According to DFT (LDA), titanite-type CaSi2O5 has a C33 of 378 GPa, a C44 of 24.5 GPa and a C66 of 94.3 GPa. According to DFT-PBEsol, Ti5W4 (P-3m1) has a C33 of 242.9 GPa, a C44 of 40.52 GPa, a Poisson's ratio (Hill) of 0.385, a longitudinal wave speed cL in a polycrystal of 4.564 km/s, a S-wave velocity of the polycrystalline material of 1.976 km/s and a θD from elastic constants of 265.0 K. According to hybrid DFT (HSE06), YNiZnSi2 (I-4m2) has a C33 of 232.4 GPa, a C44 of 97.39 GPa, a Poisson's ratio (Hill) of 0.232, a longitudinal wave speed cL in a polycrystal of 6.356 km/s, a S-wave velocity of the polycrystalline material of 3.756 km/s and a θD from elastic constants of 494.7 K. According to DFT-PBEsol, rhombohedral Cs4BeAs2 (R-3m) has a C33 of 33.13 GPa, a C44 of 4.66 GPa, a max. Γ phonon freq. (computed cell) of 768.8 1/cm, a Poisson's ratio (Hill) of 0.303, a longitudinal wave speed cL in a polycrystal of 2.397 km/s and a S-wave velocity of the polycrystalline material of 1.275 km/s. At the DFT-PBEsol level, tetragonal LaIrSiO (P4/nmm) shows a C33 of 349.6 GPa, a C44 of 57.75 GPa, a Poisson's ratio (Hill) of 0.303, a longitudinal wave speed cL in a polycrystal of 5.301 km/s, a S-wave velocity of the polycrystalline material of 2.820 km/s and a θD from elastic constants of 370.5 K. At the hybrid DFT (HSE06) level, tetragonal ZrNiZnSi2 (I-4m2) shows a C33 of 256.0 GPa, a C44 of 78.93 GPa, a Poisson's ratio (Hill) of 0.293, a longitudinal wave speed cL in a polycrystal of 6.336 km/s, a S-wave velocity of the polycrystalline material of 3.429 km/s and a θD from elastic constants of 468.9 K. At the DFT (r2SCAN) level, tetragonal Ti2PdSi2 (P4/mbm) shows a C33 of 230.6 GPa, a C44 of 126.3 GPa, a Poisson's ratio (Hill) of 0.245, a longitudinal wave speed cL in a polycrystal of 7.222 km/s, a S-wave velocity of the polycrystalline material of 4.195 km/s and a θD from elastic constants of 565.5 K. According to DFT-PBEsol, hexagonal Ni3GaSi2 (P6/mmm) has a C33 of 353.6 GPa, a C44 of 76.66 GPa, a direction-averaged Drude plasma frequency of 4.963 eV, an ab-plane unscreened plasma frequency of 3.440 eV, a Drude plasma energy ħω_p along the c axis of 7.086 eV and a directionally averaged resistivity–mean free path product of 13.67 10⁻¹⁶ Ω m².